Simulation summary

Q: What does EAM (force field) give for TiAgAl2 (Fm-3m)?
A: The conventional cell volume (16 atoms) is 289.6 Å³.

Task: estimate the DFT-PBEsol result for W2IrRh3Al2 (Fmm2).
Answer: cell volume (32 atoms) 442.4 Å³

Q: What does DFT-r2SCAN give for NaCuFe2O4 (P2_1)?
A: The unit cell volume (Z = 2) is 225.3 Å³.

Task: estimate the DFT-r2SCAN result for ScMgAlC2 (P3m1).
Answer: cell volume V (Z = 1) 64.15 Å³ and volume per atom 12.83 Å³